Calculated properties

| Crystal | Space group | Case | Theory | Binding energy (positive if they attract) (Fermi level at mid-gap) [eV] | Binding energy (positive if they attract) (between neutral defects) [eV] |
|---|---|---|---|---|---|
| polar orthorhombic HfO2 | Pca2_1 | strontium at the hafnium position paired with a vacancy on the oxygen sublattice | HSE06 | 1.95 | 7.19 |